Calculated properties

DFT (r2SCAN) gives strontium vanadium oxide (Sr5V3O13) (P6_3/m) a specific heat c at room temperature of 0.518 kJ/(kg K).
DFT (r2SCAN) predicts that Y2(CN2)3 (C2/m) has a specific heat c at room temperature of 0.606 kJ/(kg K).